Calculations on Fe2IrPt2 in Immm with r²SCAN yield a distance to the convex hull of 56 meV/atom, a cohesive energy of the solid of 5.78 eV per atom, a DOS(EF) of 0.59 per eV per atom, an unrenormalized Sommerfeld coefficient γ0 of 6.95 mJ/(mol K²), a calculated density of 16.41 g/cc and a DFT+SOC formation energy of -0.207 eV per atom. Calculations on Pd3Pt2Au in P4/mmm with r²SCAN yield a distance to the convex hull of 18 meV/atom, a cohesive energy of the solid of 4.56 eV per atom, a DOS(EF) of 1.29 per eV per atom, an unrenormalized Sommerfeld coefficient γ0 of 18.24 mJ/(mol K²), a calculated density of 16.25 g/cc and a DFT+SOC formation energy of -0.056 eV per atom. Calculations on CuNbHfSi2 in C2/m with r²SCAN yield a distance to the convex hull of 31 meV/atom, a cohesive energy of the solid of 5.85 eV per atom, a DOS(EF) of 0.17 per eV per atom, an unrenormalized Sommerfeld coefficient γ0 of 1.95 mJ/(mol K²), a calculated density of 8.61 g/cc and a DFT+SOC formation energy of -0.646 eV per atom. Calculations on Sc6Mg5Ag in Cmmm with r²SCAN yield a distance to the convex hull of 15 meV/atom, a cohesive energy of the solid of 3.03 eV per atom, a DOS(EF) of 0.91 per eV per atom, an unrenormalized Sommerfeld coefficient γ0 of 25.7 mJ/(mol K²) and a calculated density of 3.06 g/cc. With r²SCAN, we obtain for Al3CuIrCoHf3 in P-6 a distance to the convex hull of 3 meV/atom, a cohesive energy of the solid of 5.73 eV per atom, a DOS(EF) of 0.21 per eV per atom, an unrenormalized Sommerfeld coefficient γ0 of 4.50 mJ/(mol K²), a calculated density of 10.66 g/cc and a DFT+SOC formation energy of -0.669 eV per atom. With r²SCAN, we obtain for PtPd4Ba2Sb3 in P-4m2 a distance to the convex hull of 69 meV/atom, a cohesive energy of the solid of 4.14 eV per atom, a DOS(EF) of 0.57 per eV per atom, an unrenormalized Sommerfeld coefficient γ0 of 13.4 mJ/(mol K²), a calculated density of 8.89 g/cc and a DFT+SOC formation energy of -0.744 eV per atom. With r²SCAN, we obtain for ordered SrMg0.5Zn0.5Cu in Ibam a distance to the convex hull of 76 meV/atom, a cohesive energy of the solid of 2.49 eV per atom, a DOS(EF) of 0.56 per eV per atom, an unrenormalized Sommerfeld coefficient γ0 of 3.96 mJ/(mol K²) and a calculated density of 4.37 g/cc. With r²SCAN, we obtain for Ag4Sc in I4/mmm a distance to the convex hull of 48 meV/atom, a cohesive energy of the solid of 3.24 eV per atom, a DOS(EF) of 0.30 per eV per atom, an unrenormalized Sommerfeld coefficient γ0 of 3.50 mJ/(mol K²) and a calculated density of 8.69 g/cc. With r²SCAN, we obtain for InCu2Pd8 in C2/m a distance to the convex hull of 12 meV/atom, a cohesive energy of the solid of 4.13 eV per atom, a DOS(EF) of 0.68 per eV per atom, an unrenormalized Sommerfeld coefficient γ0 of 17.7 mJ/(mol K²) and a calculated density of 11.2 g/cc. With r²SCAN, we obtain for Sr2Pt3AgSn4 in P-4m2 a distance to the convex hull of 13 meV/atom, a cohesive energy of the solid of 4.40 eV per atom, a DOS(EF) of 0.41 per eV per atom, an unrenormalized Sommerfeld coefficient γ0 of 9.6 mJ/(mol K²), a calculated density of 9.46 g/cc and a DFT+SOC formation energy of -0.722 eV per atom. Calculations on ordered YbIn1.5Ga0.5 in P3m1 with r²SCAN yield a distance to the convex hull of 25 meV/atom, a cohesive energy of the solid of 2.92 eV per atom, a DOS(EF) of 0.30 per eV per atom, an unrenormalized Sommerfeld coefficient γ0 of 2.10 mJ/(mol K²), a calculated density of 8.51 g/cc and a DFT+SOC formation energy of -0.573 eV per atom. With r²SCAN, we obtain for Zn7Ga4Al in P-3m1 a distance to the convex hull of 71 meV/atom, a cohesive energy of the solid of 2.03 eV per atom, a DOS(EF) of 0.27 per eV per atom, an unrenormalized Sommerfeld coefficient γ0 of 7.6 mJ/(mol K²) and a calculated density of 6.81 g/cc.